Within r²SCAN+rVV10, YIn2GaS6 (C2/c) is found to have an effective mass of holes at 2° to the a-axis of 0.58 m0, an effective mass of holes at 2° to the ab-plane normal of 1.2 m0 and a b-axis hole effective mass of 3.0 m0.

Within r²SCAN+rVV10, wurtzite GaSb (P63mc) is found to have an effective hole mass parallel to the ab plane of 0.35 m0 and a hole effective mass along the c axis of 0.59 m0. When GaSb (F-43m) is measured, the hole mass is 0.39 m_e (300 K). When GaSb (sphalerite, F-43m) is measured, the hole mass is 0.39 m_e.

Within r²SCAN+U+rVV10, Mn2SnCl6 (P-31m) is found to have an effective hole mass parallel to the ab plane of 1.8 m0 and a hole effective mass along the c axis of 1.0 m0.

Within r²SCAN+U, GaUBr5 (C2/c) is found to have a hole effective mass at 19° from the normal to the bc plane of 1.3 m0, a b-axis hole effective mass of 2.1 m0 and a hole effective mass at 19° from the c axis of 5.0 m0.

Within DFT-r2SCAN, NaBa4CuO4(CO3)2 (I-42m) is found to have an effective hole mass parallel to the ab plane of 1.5 m0.

Within DFT-r2SCAN, PrOBr (P4/nmm) is found to have an effective hole mass parallel to the ab plane of 2.1 m0 and a hole effective mass along the c axis of 1.4 m0.